{"compound": "cubic Ti6PdGe", "space_group": "Pm-3", "method": "r2SCAN", "interband part of Im ε(ω) at a photon energy of 0.5 eV": 96, "interband part of Im ε(ω) at a photon energy of 0.75 eV": 67, "interband part of Im ε(ω) at a photon energy of 1 eV": 56, "interband part of Im ε(ω) at a photon energy of 1.25 eV": 58, "interband part of Im ε(ω) at a photon energy of 1.5 eV": 46, "interband part of Im ε(ω) at a photon energy of 2 eV": 16}
{"compound": "orthorhombic Sr3Ca3Zn4", "space_group": "Amm2", "method": "r2SCAN", "interband part of Im ε(ω) at a photon energy of 0.5 eV": 86, "interband part of Im ε(ω) at a photon energy of 0.75 eV": 48, "interband part of Im ε(ω) at a photon energy of 1 eV": 33, "interband part of Im ε(ω) at a photon energy of 1.25 eV": 23, "interband part of Im ε(ω) at a photon energy of 1.5 eV": 12, "interband part of Im ε(ω) at a photon energy of 2 eV": 6.4}
{"compound": "orthorhombic Sr3Ir4Si4", "space_group": "Immm", "method": "r2SCAN", "interband part of Im ε(ω) at a photon energy of 3 eV": 9.7, "interband part of Im ε(ω) at a photon energy of 5 eV": 5.3}
{"compound": "tetragonal BaAgAuSb2", "space_group": "P4/nmm", "method": "r²SCAN+rVV10", "interband part of Im ε(ω) at a photon energy of 3 eV": 14, "interband part of Im ε(ω) at a photon energy of 5 eV": 7.1}